{"formula": "Sr2TaNbN2O4", "sg": "#79", "xc": "LDA", "remark": "doubtful: it includes the strain energy of another functional's geometry", "mixing energy relative to SrNbNO2 and SrTaNO2 in the I4cm structure [meV atom⁻¹]": 1.938}